DFT results

HSE06 hybrid DFT gives Sc2CoAg (P4/mmm) (at 3 GPa) a magnetic moment per atom of 0.22 μB per atom. r2SCAN meta-GGA predicts that Ce₅Al (P6/mmm, hexagonal) has a magnetic moment per atom of 0.00 μB per atom. r2SCAN meta-GGA gives Mg3MnS4 (P-43m) a magnetic moment per atom of 0.00 μB per atom. HSE06+D3 predicts that BaCdPo2 (Pnma) has a magnetic moment per atom of 0.00 μB per atom. r²SCAN+rVV10 predicts that AgSeCl₄ (C2/c, monoclinic) has a magnetic moment per atom of 0.00 μB per atom. r2SCAN meta-GGA gives MoTc₂Ge (P4₂/mmc, tetragonal) a magnetic moment per atom of 0.00 μB per atom. r2SCAN meta-GGA predicts that Cs₃Bi₂V₃O₁₂ (R3c, rhombohedral) has a magnetic moment per atom of 0.00 μB per atom. r2SCAN meta-GGA predicts that Sc₂In₃ (P4/m, tetragonal) has a magnetic moment per atom of 0.07 μB per atom. HSE06 hybrid DFT gives K2CoF6 (Fm-3m) a magnetic moment per atom of 0.11 μB per atom. r²SCAN-L predicts that MnTe (P4/nmm) (on the lattice of CoTe) has a magnetic moment per atom of 1.16 μB per atom. r2SCAN meta-GGA gives In₂AlN₃ (Cmc2₁, orthorhombic) a magnetic moment per atom of 0.00 μB per atom. r²SCANh predicts that CoB (cobalt monoboride) (Pnma, orthorhombic) has a magnetic moment per atom of 0.00 μB per atom.